DFT results

At the DFT (r2SCAN) level, popovite (Cu₅O₂(AsO₄)₂) shows a compression modulus of 93 GPa. At the G0W0 with spin-orbit coupling level, orthorhombic TlAuS [Cmcm, orthorhombic] shows a calculated VBM–CBM gap of 1.11 eV. At the r2SCAN+rVV10 level, tetragonal Ca₂SbAs₂ [P4/mbm, tetragonal] shows a Ca 3d partial density of states at the Fermi level per eV per Ca atom of 0.12, a Sb 5s partial density of states at the Fermi level per eV per Sb atom of 0.10, a Sb 5p partial density of states at the Fermi level per eV per Sb atom of 0.23, an As 4s partial density of states at the Fermi level per eV per As atom of 0.005 and an As 4p partial density of states at the Fermi level per eV per As atom of 0.37. According to r2SCAN+U+rVV10, NaVCl4 [C2/c] has an energy above the convex hull of 32 meV per atom and a crystal density of 2.51 g/cm^3. According to DFT (r2SCAN), Ca2ScNi7P3 [I-4m2] has a density of states at the Fermi level of 0.49 per eV per atom. According to DFT (r2SCAN), orthorhombic Rb₂GeAs₂ [Ibam, orthorhombic] has an average electron effective mass of 1.02 m_e. According to r2SCAN+rVV10, Ag3TaTe4 [P-43m] (at 600 K) has an ω at 50% κph accumulation of 15 cm^-1 and an ω at 90% κph accumulation of 36 cm^-1. At the DFT (r2SCAN) level, La2Rh3Cu7 [P2/m] shows a dNN(Cu–Cu) of 2.46 Å, a dNN(Rh–Cu) of 2.54 Å and a dNN(La–Cu) of 2.92 Å. At the PET-MAD-S 1.6 (machine-learned potential) level, monoclinic In₂Al₄As₃PSb₂ [C2, monoclinic] shows a formation energy from the elements of -0.42 eV per atom. According to hybrid DFT (HSE06), tetragonal AlRh [I4₁/amd, tetragonal] has a calculated VBM–CBM gap of 0.00 eV. According to DFT (PBEsol), the (010) surface plane of monoclinic Sc₂Se₃ [P2₁/m, monoclinic] (5.7 Å film) has a surface IP of 5.40 eV. At the vdW-DF-C09 level, orthorhombic TiV₃C₄ [Pmm2, orthorhombic] shows a density of states N(E) averaged over approximately EF ± 0.2 eV of 0.593 states/eV per atom. At the DFT (r2SCAN) level, orthorhombic Ba₃Pt₂Zn₃ [Cmcm, orthorhombic] shows a Ba 5d partial density of states at the Fermi level per eV per Ba atom of 0.80, a Pt 5d partial density of states at the Fermi level per eV per Pt atom of 0.15 and a Zn 3d partial density of states at the Fermi level per eV per Zn atom of 0.007. At the DFT-LDA level, tetragonal Al₄PAsSb₂ [P4̄m2, tetragonal] shows a V/N of 24.8 A^3/atom. At the DFT (r2SCAN) level, LiCuO [I4/mmm] shows a Li RMS displacement per axis at 298 K of 0.110 Å, a Cu RMS displacement per axis at 298 K of 0.099 Å and an O RMS displacement per axis at 298 K of 0.086 Å. According to r2SCAN with HSE06 band edges, crystalline HfAlN2 on amorphous HfO2 with 2 O/nm² between them (remark: a learned potential made the glass; doubtful) has a Schottky barrier Φp of 4.687 eV. According to HSE06+D3, tetragonal NaAgTlGaPo₄ [I4̄, tetragonal] has a V/N of 35.5 A^3/atom. At the r2SCAN+rVV10 level, Rb2LiPbBr5 [Cmc21] shows a mean net atomic charge of Rb from Bader analysis of 0.84 e, a mean net atomic charge of Li from Bader analysis of 0.90 e, a mean net atomic charge of Pb from Bader analysis of 1.19 e and a mean net atomic charge of Br from Bader analysis of -0.76 e. According to DFT (r2SCAN), tetragonal CuBS₂ [I4̄2d, tetragonal] has an ωLO,max of 683 cm^-1. According to DFT (r2SCAN), the v(Ga)–Si(Ga) center in zincblende GaAs [F4̄3m, cubic] has a lowest obtained energy ΔE_min at 5.67 Å defect spacing and charge -2, measured from the closest-pair configuration of 0.25 eV. According to r2SCAN with HSE06 band edges, an O(As) center in cubic ordered GaAs₀.₇₅P₀.₂₅ [P4̄3m, cubic] (in the growth that favours it most) has a defect formation enthalpy with the Fermi energy at midgap of 2.42 eV. At the DFT (r2SCAN) level, monoclinic CoV₂Se₄ [C2/m, monoclinic] shows a me*[010] of 1.4 m_e, an electron mass 4° off the a-axis of 2.1 m_e and an electron effective mass at 4° from the normal to the ab plane of 2.8 m_e. At the DFT (r2SCAN) level, LaS on CdTe(001) shows a specific interfacial energy of -0.05 J m-2. At the DFT (r2SCAN) level, Sc2Mg2PtAuZn2 [P-4m2] shows an imaginary dielectric function ε2 (interband only) at 0.5 eV of 40, an imaginary dielectric function ε2 (interband only) at 0.75 eV of 69, an imaginary dielectric function ε2 (interband only) at 1 eV of 34, an imaginary dielectric function ε2 (interband only) at 1.25 eV of 20, an imaginary dielectric function ε2 (interband only) at 1.5 eV of 11 and an imaginary dielectric function ε2 (interband only) at 2 eV of 6.7.